r2SCAN+rVV10 with HSE06 band edges predicts that substitutional W on the Cd site in CdTe has a zero-phonon line energy E_ZPL for capture of an electron by the defect with charge +2 of 0.81 eV, a reorganization energy for electron capture by the q = +2 defect of 0.22 eV, a mean energy of the phonons coupled to electron capture by a center of charge +2 of 13 meV, a lower bound on the Huang–Rhys factor S for electron capture in charge state +2 of 16.7, a classical nonradiative multiphonon (NMP) barrier for electron capture in charge state +2 of 0.40 eV and an emission peak energy for radiative electron capture in charge state +2 of 0.59 eV.
r2SCAN + spin-orbit coupling gives orthorhombic Y2CoIrAl [Imm2, #44] a net spin magnetization of 0.11 T.
r2SCAN+rVV10 predicts that cubic calcium sulfide (100) covered by hexagonal yttrium disilicide (10-10) has a shortest film–substrate distance of 2.83 Å and a potential step due to the interface dipole of 1.55 eV.
r2SCAN+rVV10 predicts that Rb3YTh2Te6 [C2/m] has an atomic volume of 37.3 Å3/atom.
r2SCAN+rVV10 gives monoclinic SiH3I [P2_1/c, #14] an elastic stiffness C46 of 0.3 GPa.
r2SCAN+rVV10 gives monoclinic C6H6MnN4S2 [P2_1/c, #14] a per-atom electron population of the occupied Mn(3d) states of 5.2, a barycentre of the filled part of the Mn 3d band referenced to the valence band edge E_v of -1.94 eV, a per-atom electron population of the occupied C(2p) states of 2.5, a barycentre of the filled part of the C 2p band referenced to the valence band edge E_v of -5.79 eV, a per-atom electron population of the occupied N(2p) states of 3.7 and a barycentre of the filled part of the N 2p band referenced to the valence band edge E_v of -4.71 eV.
HSE06 gives monoclinic RbTl2CO3F [P2_1/m, #11] a ρ of 5.990 g/cm3, a ⟨d_NN⟩ of 1.968 Å, a unit-cell parameter a of 7.538 Å, a b of 6.247 Å, a lattice constant c of 7.660 Å and a lattice angle β of the conventional cell of 118.2 °.
r2SCAN+rVV10 gives tetragonal EuOBr [P4/nmm, #129] a reflectance at 450 nm of 12 %, a reflectance at 550 nm of 12 %, a reflectance at 633 nm of 12 % and a reflectance at 650 nm of 11 %.
r2SCAN+U predicts that Ni2V4O9 [Cc] has an atomic volume of 9.9 Å3/atom.
r2SCAN+rVV10 gives Hf(SO4)2·4H2O [Fddd] an average on-site force constant of Hf of 395 N/m, an average on-site force constant of H of 249 N/m, an average on-site force constant of S of 1250 N/m and an average on-site force constant of O of 448 N/m.
PBEsol gives orthorhombic LaYNi2Ge4 [Amm2, #38] (remark: without LO-TO splitting) a highest phonon wavenumber at q = 0 (without LO–TO splitting) of 296 cm^-1.
HSE06 gives rhombohedral ordered Cs0.5K0.5NiCl4 [R-3, #148] a calculated band gap E_g of 2.70 eV.
PBEsol gives orthorhombic PbHg3STe3 [Pmm2, #25] an E_form of -0.14 eV/atom.
r2SCAN+rVV10 gives orthorhombic La4SnSbN [Cmcm, #63] a minimum La–N interatomic distance of 2.48 Å, a minimum La–Sb interatomic distance of 3.27 Å and a minimum La–Sn interatomic distance of 3.36 Å.
PET-OMat-S (machine-learned potential) gives Nb3Co2Ga3 [P-62m] a min. optical phonon freq. at Γ (imag. as negative) of 114.8 cm^-1.
HSE06 predicts that a random mixed crystal of Hg0.733Pd0.267Se [F-43m, #216] (remark: The cell didn't keep the structure that is given, since its atoms moved up to 1.4 Å from their sites and it was strained by 11%, so its values are those of a distorted form) has a calculated band gap E_g of 0.37 eV.
r²SCAN gives tetragonal Ta4Ru [I4/m, #87] a Ru quadrupolar coupling constant C_Q (absolute value) of 63.3 MHz and a maximum ruthenium nuclear quadrupole resonance (NQR) frequency of 19.0 MHz.
HSE06 + spin-orbit coupling predicts that 2H-AgInO2 [P63/mmc] has an intrinsic conductivity normalised by the relaxation time τ at 900 K of 0.00068 ×10¹⁸ per Ω m s.
SevenNet-l3i5 (machine-learned potential) gives monoclinic Lu3ScN2O3 [Cm, #8] an atomic volume of 14.3 Å3/atom.
r2SCAN+rVV10 predicts that a freestanding sheet of trigonal ordered InTe0.5Se0.5 [P-3m1, #164] (1-layer slab) (remark: doubtful) has a conduction band minimum below the vacuum level of 4.09 eV.
r2SCAN+rVV10 predicts that Bi8Se7 [P-3m1] has a N(E_F) of 0.058 per eV per atom.
r²SCAN predicts that orthorhombic Ba3AgAl4 [Pmmn, #59] has a calculated band gap E_g of 0.00 eV.
r²SCAN predicts that B2 W0.5Mo0.5 [Pm-3m, #221] has an average on-site force constant of W of 253 N/m and an average on-site force constant of Mo of 278 N/m.
PBEsol predicts that monoclinic Zn3Al [C2/m, #12] (under biaxial strain of -2% in the (010) plane) (remark: doubtful: the k-mesh, or the interpolation on it, may be too coarse) has an atomic volume of 14.7 Å3/atom.
r2SCAN+rVV10, without spin-orbit coupling, at 300 K predicts that TeO3 [R32] has an electron DOS mass of 0.35 mₑ and a DOS effective mass m_d* for holes of 12.82 mₑ.
PBEsol predicts that triclinic ordered Zn0.5Cd0.5GeP1.5As0.5 [P1, #1] (keeping the ZnCdSi2P3As lattice) has a calculated band gap E_g of 0.89 eV.
r2SCAN+U+rVV10 gives orthorhombic CrVO2Br2 [Pmm2, #25] a paramagnetic Curie temperature θ_p of 104 K.
HSE06 predicts that triclinic K2InVF6 [P-1, #2] has a calculated band gap E_g of 3.47 eV.
r²SCAN predicts that cubic CaIn [Pm-3m, #221] has a shear elastic modulus of 20.5 GPa, a Young modulus of 52.1 GPa, a Poisson's ratio (μ) of 0.27, a ρ of 4.55 g/cm3, a K of 38.0 GPa and an A_U of 4.6.
r2SCAN+rVV10 gives the (10-11) facet of rhombohedral Rb2HgP [R-3m, #166] a γ_surf of 0.25 J m⁻².
r2SCAN with HSE06 band edges predicts that tetragonal AcSF [P4/nmm, #129] has an n-type pinning energy below the conduction band minimum of -1.27 eV.
r²SCAN gives tetragonal ordered SrCu2As0.5P1.5 [P-4m2, #115] a mean Bader basin volume V_Bader of Sr of 17.1 Å³, a mean Bader basin volume V_Bader of Cu of 13.5 Å³, a mean Bader basin volume V_Bader of As of 20.3 Å³ and a mean Bader basin volume V_Bader of P of 21.3 Å³.